Calculated properties

At the DFT-HSE06 level, the (10-10) surface of YScO3 [P63cm] (ending in O over YScO, O and YScO3, from the bulk band edges) shows a surface ionization energy of 5.91 eV.
At the r²SCAN+rVV10 level, orthorhombic C2H3ClCuN [Pnma] shows a formation energy per atom of -0.18 eV/atom.
At the r²SCAN with HSE06 band edges level, copper-site erbium in orthorhombic Cu3PS4 [Pmn2_1] (site 2a at 0 0.15 0) (remark: 4f levels left out) shows a (2+/1+) CTL above the VBM of 1.20 eV, a (2+/1+) CTL below the CBM of 1.05 eV, a (1+/0) CTL above the VBM of 1.31 eV, a donor ionization energy (1+/0) of 0.93 eV, a (0/2-) CTL above the VBM of 1.76 eV and a (0/2-) CTL below the CBM of 0.48 eV.
According to r²SCAN+rVV10, monoclinic FeRbSeS [C2/m] has a b-axis hole mass mh,b of 0.76 mₑ, a mh* (⊥ ab plane) of 1.5 mₑ and a hole effective mass along [100] of 1.7 mₑ.
At the DFT-HSE06 level, monoclinic C8H4CaO4 [P2_1/c] shows a computed smallest valence-to-conduction band separation at the same k-point of 5.19 eV and a computed Eg^SOC of 5.16 eV.
At the PET-OMAD-S (machine-learned potential) level, tetragonal Al2GaZnAg [I4mm] shows a lowest zone-centre optic mode frequency (negative when imaginary) of 54.44 cm^-1.
According to r²SCAN+rVV10, triclinic NbBr3 [P-1] has an energy above the hull (EAH) of 53 meV atom⁻¹, a cohesive energy Ec of 3.85 eV/atom and a ρ of 5.07 g/cm3.
At the DFT-r2SCAN level, cubic Ga6CoLa2 [Fm-3m] shows a volume per atom of 19.5 Å^3/atom.
According to rVV10, tetragonal Al2CuNi [I-4m2] has a volume per atom of 12.9 Å^3/atom.
According to DFT-HSE06, CdBe2Se3 [Cmc21] has a computed smallest valence-to-conduction band separation at the same k-point of 3.43 eV.
At the DFT-HSE06 level, tetragonal SnNi2Pd [P4/mmm] (remark: doubtful: it includes the strain energy of another functional's geometry) shows a formation energy per atom of -0.31 eV/atom.
According to DFT-r2SCAN, orthorhombic AlCo2Y [Pmma] has an Im ε_inter at ħω = 0.5 eV of 61, an Im ε_inter at ħω = 0.75 eV of 60, an Im ε_inter at ħω = 1 eV of 36, an Im ε_inter at ħω = 1.25 eV of 27, an Im ε_inter at ħω = 1.5 eV of 22 and an Im ε_inter at ħω = 2 eV of 21.
At the DFT-r2SCAN level, tetragonal Ag2CaP4O12 [P4/nbm] (at 300 K) shows a frequency ω at which the normalized cumulative κL of 100 nm grains reaches 50% of 94 cm^-1 and a frequency ω at which the normalized cumulative κL of 100 nm grains reaches 90% of 495 cm^-1.
According to r²SCAN+SOC, n-type carriers in hexagonal TiS [P-6m2] (remark: The undoped crystal's own electrons and holes change the coefficient by 10 μV/K or more up to 10²¹ per cm³ at 300 K, up to 10²¹ at 600 K and up to 10²¹ at 900 K, and the second set's often at heavier doping and lower temperature too. Those values, of which some even have their sign reversed, hang on the overlap, and on giving electrons and holes the same relaxation time. r2SCAN can close a real gap. HSE06 gives these bands no gap) has a thermoelectric power at 900 K and a carrier density of 1e+18 cm⁻³ of 32 μV K⁻¹, a thermoelectric power at 900 K and a carrier density of 1e+19 cm⁻³ of 32 μV K⁻¹, a thermoelectric power at 900 K and a carrier density of 1e+20 cm⁻³ of 27 μV K⁻¹ and a thermoelectric power at 900 K and a carrier density of 1e+21 cm⁻³ of -23 μV K⁻¹.
At the DFT-r2SCAN level, trigonal InBa3Sb2O9 [P-3m1] shows an ωp of 2.87 eV, an RMS Fermi velocity of 9.68 ×10⁵ m/s, an electrical resistivity times electron MFP of 57.8 ×10⁻¹⁶ Ω m², a smallest principal plasma frequency of 1.73 eV, a maximum plasma energy ħω_p of 3.29 eV and a best-axis ρλ of 43.9 ×10⁻¹⁶ Ω m².
At the r²SCAN+rVV10 level, orthorhombic Bi4Y3La [Cmmm] shows an Im ε_inter at ħω = 3 eV of 13 and an Im ε_inter at ħω = 5 eV of 8.6.